Calculations on Ag₄O₅Te [I4̄m2, tetragonal] with r²SCAN yield a total magnetization of 0.00 μB per formula unit. With r²SCAN, we obtain for Al₂Co₂IrRhTi₂ [P4̄m2, tetragonal] a total magnetization of 0.07 μB per formula unit. With r2SCAN+U, we obtain for CCuLiNa₂O₇P [P2₁/m, monoclinic] a total magnetization of 0.00 μB per formula unit. Calculations on Ga₂Mg₂S₅ [P3̄m1, trigonal] with rev-vdW-DF2 yield a total magnetization of 0.00 μB per formula unit. Calculations on BiSb4Te7 [P-3m1] with optB86b-vdW yield a total magnetization of 0.00 μB per formula unit. Calculations on CuNi₅ [P6̄m2, hexagonal] with r²SCAN yield a total magnetization of 0.00 μB per formula unit. With HSE06, we obtain for Mg3IrO6 [R-3] a total magnetization of 0.00 μB per formula unit. With PBE, we obtain for As₃Cd₂I [C2/c, monoclinic] a total magnetization of 0.00 μB per formula unit. With r2SCAN+rVV10, we obtain for CrS₄Ti [C2/m, monoclinic] a total magnetization of 2.20 μB per formula unit. Calculations on rubidium permanganate [Pnma, orthorhombic] with r²SCAN yield a total magnetization of 0.00 μB per formula unit. Calculations on PtV₃Zn₈ [P4/mmm, tetragonal] with LDA (remark: not the ground state) yield a total magnetization of 0.00 μB per formula unit. Calculations on LuMn₂Si₂ [I4/mmm, tetragonal] with r²SCAN yield a total magnetization of 0.00 μB per formula unit. Calculations on Te₅V [Cmcm, orthorhombic] with BEEF-vdW (remark: other calculations of this phase find no net moment) yield a total magnetization of 1.00 μB per formula unit. Calculations on ZnSi2Bi2 [P-1] with r2SCAN+rVV10 yield a total magnetization of 0.00 μB per formula unit. Calculations on As₄Fe₄Li₃Mg [Pmm2, orthorhombic] with r²SCAN yield a total magnetization of 0.00 μB per formula unit. Calculations on HfMoNbS₆ [R3, rhombohedral] with mBEEF (remark: not the ground state) yield a total magnetization of 2.93 μB per formula unit. Calculations on Zr2Ti2C3As [P63/mmc] with r²SCAN yield a total magnetization of 0.00 μB per formula unit. With r2SCAN+rVV10, we obtain for SrZn [Pnma] (remark: the magnetic order is undecided) a total magnetization of 0.1 μB per formula unit. With MS2, we obtain for CoFeGaNb [F4̄3m, cubic] (remark: other calculations of this phase find no net moment) a total magnetization of 1.0 μB per formula unit. With PBEsol, we obtain for Ni₆ZnZr [P6̄m2, hexagonal] a total magnetization of 0.17 μB per formula unit. With r²SCAN, we obtain for AgN₄₈W₂₃ [C2, monoclinic] (remark: the magnetic order is undecided) a total magnetization of 3.00 μB per formula unit. With r²SCAN, we obtain for ZrTa5C2 [C2] a total magnetization of 0.00 μB per formula unit. Calculations on F₆Na₂Pu [Immm, orthorhombic] with r²SCAN (remark: the magnetic order is undecided) yield a total magnetization of 4.00 μB per formula unit. With r²SCAN, we obtain for AgAlCu [P4/nmm, tetragonal] a total magnetization of 0.00 μB per formula unit.